{"formula": "CuK₂NbSe₄", "sg": "#70", "xc": "r²SCAN+rVV10", "average on-site force constant of K [N/m]": 20, "average on-site force constant of Cu [N/m]": 80, "average on-site force constant of Nb [N/m]": 365, "average on-site force constant of Se [N/m]": 121}
{"formula": "EuGe2-type calcium disilicide", "case": "(0001)-oriented surface, half a plane of Ca termination above Si", "xc": "r2SCAN meta-GGA", "γ_surf [J m-2]": 1.0}
{"formula": "Pd₄SbZr", "sg": "#65", "xc": "r2SCAN meta-GGA", "average net Bader charge per Zr atom [e]": 1.74, "average net Bader charge per Pd atom [e]": -0.52, "average net Bader charge per Sb atom [e]": 0.35}
{"formula": "C10H20N6NiO8S2", "sg": "P-1", "xc": "MACE-MPA-0+D3(BJ) (machine-learned potential)", "lowest zone-center optical phonon frequency (negative if imaginary) [1/cm]": 54.36}
{"formula": "Bi₂ClO₄Tb", "sg": "#123", "xc": "r2SCAN meta-GGA", "magnitude of e²qQ/h at the O site [MHz]": 4.14, "highest pure quadrupole resonance frequency of oxygen [MHz]": 1.10, "principal EFG component Vzz at the Cl site [×10²¹ V/m²]": 0.45, "Cl-site field-gradient asymmetry parameter": 0.00, "magnitude of e²qQ/h at the Cl site [MHz]": 0.884, "highest pure quadrupole resonance frequency of chlorine [MHz]": 0.442}
{"formula": "AlMg₂Zn₂", "sg": "#127", "xc": "r2SCAN meta-GGA", "remark": "metallic, and in good metals electrons carry most of the heat", "ratio of bulk to shear moduli (K/G)": 2.01, "longitudinal wave speed cL [km s⁻¹]": 5.22, "vt [km s⁻¹]": 2.85, "average elastic wave velocity vm [km s⁻¹]": 3.18, "Debye temperature [K]": 361, "minimum lattice contribution to the thermal conductivity [W/(m·K)]": 0.88}
{"formula": "Pt2CuZn", "sg": "Fm-3m", "xc": "r2SCAN meta-GGA", "partial DOS of Pt 5d states at EF per eV and Pt atom": 0.10, "partial DOS of Cu 3d states at EF per eV and Cu atom": 0.13, "partial DOS of Zn 3d states at EF per eV and Zn atom": 0.008}
{"formula": "BaIn₄LaRh₂", "sg": "#38", "xc": "r2SCAN meta-GGA", "partial DOS of Ba 5d states at EF per eV and Ba atom": 0.27, "partial DOS of La 5d states at EF per eV and La atom": 0.45, "partial DOS of La 4f states at EF per eV and La atom": 0.059, "partial DOS of Rh 4d states at EF per eV and Rh atom": 0.33, "partial DOS of In 5s states at EF per eV and In atom": 0.049, "partial DOS of In 5p states at EF per eV and In atom": 0.28}
{"formula": "C₁₂H₁₅Cl₂O₄P", "sg": "#4", "xc": "r²SCAN+rVV10", "electron effective mass mn* (density of states) [m_0]": 8.4, "effective density of states in the conduction band at 300 K [cm⁻³]": 6.1e+20, "energy separation to the next conduction band [eV]": 0.00, "effective hole mass [m_0]": 16, "valence-band density-of-states effective mass [m_0]": 15, "valence-band effective DOS at 300 K [cm⁻³]": 1.5e+21}
{"formula": "C₁₃H₁₄O₂", "sg": "#4", "xc": "r²SCAN+rVV10", "theoretical smallest direct gap [eV]": 3.01}
{"formula": "hexagonal Hf₂S(101̄0) on top of orthorhombic SrGa₂Te₄(010)", "xc": "r²SCAN+rVV10", "smallest cross-interface atomic separation [Å]": 2.84, "interface dipole Δ [eV]": 1.00}
{"formula": "F₆GaMo", "sg": "#148", "xc": "HSE06 hybrid DFT", "size of the largest magnetic moment inside any molybdenum atomic sphere [μB]": 1.78}